Formula & Symmetry & Method & Result \\
\hline
UPuFeRu & #216 & r2SCAN & partial DOS of U 6d states at EF per eV and U atom 0.31; partial DOS of U 5f states at EF per eV and U atom 0.73; partial DOS of Pu 6d states at EF per eV and Pu atom 0.27; partial DOS of Pu 5f states at EF per eV and Pu atom 1.12; partial DOS of Fe 3d states at EF per eV and Fe atom 0.46; partial DOS of Ru 4d states at EF per eV and Ru atom 0.39 \\
SrAlP & #62 & r2SCAN & partial DOS of Sr 4d states at EF per eV and Sr atom 0.043; partial DOS of Al 3p states at EF per eV and Al atom 0.065; partial DOS of P 3p states at EF per eV and P atom 0.020 \\
PtHg4 & #229 & r2SCAN & partial DOS of Pt 5d states at EF per eV and Pt atom 0.090; partial DOS of Hg 5d states at EF per eV and Hg atom 0.003 \\
Ca2Ni2Sn & Immm & r2SCAN & partial DOS of Ca 3d states at EF per eV and Ca atom 0.28; partial DOS of Ni 3d states at EF per eV and Ni atom 0.71; partial DOS of Sn 5s states at EF per eV and Sn atom 0.026; partial DOS of Sn 5p states at EF per eV and Sn atom 0.85 \\
WCr & #74 & r2SCAN & partial DOS of W 5d states at EF per eV and W atom 0.21; partial DOS of Cr 3d states at EF per eV and Cr atom 0.30 \\
YPt3Al2 & #194 & r2SCAN & partial DOS of Y 4d states at EF per eV and Y atom 0.41; partial DOS of Pt 5d states at EF per eV and Pt atom 0.15; partial DOS of Al 3p states at EF per eV and Al atom 0.21 \\
Ti5WMn6 & #65 & r2SCAN & partial DOS of Ti 3d states at EF per eV and Ti atom 0.45; partial DOS of W 5d states at EF per eV and W atom 0.19; partial DOS of Mn 3d states at EF per eV and Mn atom 0.85 \\
Cu5Si2Te7 & #5 & r2SCAN+rVV10 & partial DOS of Cu 3d states at EF per eV and Cu atom 0.26; partial DOS of Si 3p states at EF per eV and Si atom 0.049; partial DOS of Te 5s states at EF per eV and Te atom 0.006; partial DOS of Te 5p states at EF per eV and Te atom 0.40 \\
Co2ZnGe2 & #51 & r2SCAN & partial DOS of Co 3d states at EF per eV and Co atom 0.53; partial DOS of Zn 3d states at EF per eV and Zn atom 0.009; partial DOS of Ge 4s states at EF per eV and Ge atom 0.026; partial DOS of Ge 4p states at EF per eV and Ge atom 0.20 \\
Rh2PdSn4 & C2/m & r2SCAN & partial DOS of Rh 4d states at EF per eV and Rh atom 0.34; partial DOS of Pd 4d states at EF per eV and Pd atom 0.14; partial DOS of Sn 5s states at EF per eV and Sn atom 0.049; partial DOS of Sn 5p states at EF per eV and Sn atom 0.28 \\
Mn5(PO4)2(P2O7)2 & P21/c & r2SCAN+U & partial DOS of Mn 3d states at EF per eV and Mn atom 0.38; partial DOS of P 3p states at EF per eV and P atom 0.006; partial DOS of O 2p states at EF per eV and O atom 0.066 \\
Y4GeSe2S & P2/m & r2SCAN & partial DOS of Y 4d states at EF per eV and Y atom 0.53; partial DOS of Ge 4s states at EF per eV and Ge atom 0.003; partial DOS of Ge 4p states at EF per eV and Ge atom 0.11; partial DOS of Se 4p states at EF per eV and Se atom 0.072; partial DOS of S 3p states at EF per eV and S atom 0.048 \\
Sc2MnFe2 & #59 & r2SCAN & partial DOS of Sc 3d states at EF per eV and Sc atom 0.45; partial DOS of Mn 3d states at EF per eV and Mn atom 0.43; partial DOS of Fe 3d states at EF per eV and Fe atom 0.80 \\
Sc3Pd2Zn3 & #189 & r2SCAN & partial DOS of Sc 3d states at EF per eV and Sc atom 0.99; partial DOS of Pd 4d states at EF per eV and Pd atom 0.10; partial DOS of Zn 3d states at EF per eV and Zn atom 0.008 \\
Sc4Ni2GaGe4 & #12 & r2SCAN & partial DOS of Sc 3d states at EF per eV and Sc atom 0.45; partial DOS of Ni 3d states at EF per eV and Ni atom 0.48; partial DOS of Ga 4s states at EF per eV and Ga atom 0.016; partial DOS of Ga 4p states at EF per eV and Ga atom 0.13; partial DOS of Ge 4s states at EF per eV and Ge atom 0.007; partial DOS of Ge 4p states at EF per eV and Ge atom 0.19 \\
Mg3In4Ga2 & #15 & r2SCAN & partial DOS of In 5s states at EF per eV and In atom 0.11; partial DOS of In 5p states at EF per eV and In atom 0.39; partial DOS of Ga 4s states at EF per eV and Ga atom 0.089; partial DOS of Ga 4p states at EF per eV and Ga atom 0.38 \\
Co4Ni7Pt & P-1 & r2SCAN & partial DOS of Co 3d states at EF per eV and Co atom 0.77; partial DOS of Ni 3d states at EF per eV and Ni atom 0.77; partial DOS of Pt 5d states at EF per eV and Pt atom 0.45 \\
Cu2SnSe2S & #36 & r2SCAN & partial DOS of Cu 3d states at EF per eV and Cu atom 0.007; partial DOS of Sn 5s states at EF per eV and Sn atom 0.00; partial DOS of Sn 5p states at EF per eV and Sn atom 0.001; partial DOS of Se 4p states at EF per eV and Se atom 0.007; partial DOS of S 3p states at EF per eV and S atom 0.004 \\
Ca2PtAl3 & #166 & r2SCAN & partial DOS of Ca 3d states at EF per eV and Ca atom 0.40; partial DOS of Pt 5d states at EF per eV and Pt atom 0.23; partial DOS of Al 3p states at EF per eV and Al atom 0.38 \\
Sr2Pd4AsP3 & #115 & r2SCAN & partial DOS of Sr 4d states at EF per eV and Sr atom 0.33; partial DOS of Pd 4d states at EF per eV and Pd atom 0.38; partial DOS of As 4s states at EF per eV and As atom 0.044; partial DOS of As 4p states at EF per eV and As atom 0.47; partial DOS of P 3p states at EF per eV and P atom 0.54 \\
Ba2Pt2GaSn3 & Cm & r2SCAN & partial DOS of Ba 5d states at EF per eV and Ba atom 0.34; partial DOS of Pt 5d states at EF per eV and Pt atom 0.22; partial DOS of Ga 4s states at EF per eV and Ga atom 0.073; partial DOS of Ga 4p states at EF per eV and Ga atom 0.39; partial DOS of Sn 5s states at EF per eV and Sn atom 0.040; partial DOS of Sn 5p states at EF per eV and Sn atom 0.37 \\
La8P3Te3S & #166 & r2SCAN+rVV10 & partial DOS of La 5d states at EF per eV and La atom 0.67; partial DOS of La 4f states at EF per eV and La atom 0.082; partial DOS of P 3p states at EF per eV and P atom 0.056; partial DOS of Te 5s states at EF per eV and Te atom 0.002; partial DOS of Te 5p states at EF per eV and Te atom 0.067; partial DOS of S 3p states at EF per eV and S atom 0.057 \\
Zr6MnAu2 & #189 & r2SCAN & partial DOS of Zr 4d states at EF per eV and Zr atom 1.07; partial DOS of Mn 3d states at EF per eV and Mn atom 0.59; partial DOS of Au 5d states at EF per eV and Au atom 0.12 \\
Na5Mg2Tl4 & P2/m & r2SCAN & partial DOS of Tl 6s states at EF per eV and Tl atom 0.075; partial DOS of Tl 6p states at EF per eV and Tl atom 0.79 \\